First-principles data

* BeSe, As_Se in a sheet, dopant: As, 5.56%: r2SCAN vertical distance between the top and bottom atoms 3.200 Å, average bond length at the dopant site (4 nearest neighbors) 2.254 Å, ΔA_atom/A_atom -0.613 %